Q: What does DFT-r2SCAN give for rock-salt YSe?
A: The heat capacity at constant volume (50 K) is 19.0 J/(mol K), the heat capacity at constant volume (100 K) is 36.0 J/(mol K), the heat capacity at constant volume (200 K) is 45.6 J/(mol K), the heat capacity at constant volume (298 K) is 47.8 J/(mol K), the heat capacity at constant volume (600 K) is 49.4 J/(mol K) and the heat capacity at constant volume (1000 K) is 49.8 J/(mol K).

Task: estimate the PBEsol+DMFT result for Ta3Nb2CrC6 (P3m1) (-4.5% uniaxial strain along [1-100], other dimensions held).
Answer: Sommerfeld constant 30.61 mJ/(mol K²)

Task: estimate the DFT-r2SCAN result for Y2Au3Ga4Al (P-4m2).
Answer: distance to the convex hull 10 meV per atom, crystal binding energy relative to isolated atoms 4.02 eV/atom, total DOS at the Fermi energy 0.35 per eV per atom, Sommerfeld parameter γ from the bare DOS at EF 8.3 mJ/(mol K²), crystallographic density Dx 9.30 g/cm3 and formation enthalpy with spin-orbit coupling -0.700 eV/atom

Q: What does harmonic phonons in HSE06 (as a correction to r2SCAN's, with PBEsol+U's Born charges) give for GaRuO4 (P2_1/c)?
A: The vibrational entropy at 298 K (HSE06) is 96.6 J/(mol K), the lattice heat capacity at 298 K from HSE06 harmonic phonons is 108.6 J/(mol K), the upper-to-lower edge frequency ratio of the lowest phonon band gap (HSE06, 1 if no gap) is 1, the highest Γ-point phonon frequency without LO-TO splitting (HSE06) is 821 cm^-1, the largest imaginary phonon frequency (HSE06, given as negative, 0 if none) is 0 cm^-1 and the minimum Γ-point optical mode frequency with the HSE06 hybrid functional (imaginary modes negative) is 127 cm^-1.

Task: estimate the PBEsol+DMFT result for CuAu-type NbIr ((100) in-plane biaxial strain of -1.6%).
Answer: Sommerfeld constant 4.014 mJ/(mol K²)

Task: estimate the DFT-r2SCAN result for HfZr3C3N (R3m).
Answer: distance to the convex hull 6 meV per atom, crystal binding energy relative to isolated atoms 7.68 eV/atom, total DOS at the Fermi energy 0.14 per eV per atom, Sommerfeld parameter γ from the bare DOS at EF 2.72 mJ/(mol K²), crystallographic density Dx 8.21 g/cm3 and formation enthalpy with spin-orbit coupling -1.297 eV/atom

Task: estimate the DFT-r2SCAN result for ScMg3Cu8 (R3m).
Answer: distance to the convex hull 5 meV per atom, crystal binding energy relative to isolated atoms 3.53 eV/atom, total DOS at the Fermi energy 0.55 per eV per atom, Sommerfeld parameter γ from the bare DOS at EF 15.5 mJ/(mol K²) and crystallographic density Dx 6.11 g/cm3

Q: What does DFT-r2SCAN give for Mg2Pd2Zn (Immm)?
A: The distance to the convex hull is 61 meV per atom, the crystal binding energy relative to isolated atoms is 3.17 eV/atom, the total DOS at the Fermi energy is 0.30 per eV per atom, the Sommerfeld parameter γ from the bare DOS at EF is 3.60 mJ/(mol K²) and the crystallographic density Dx is 6.36 g/cm3.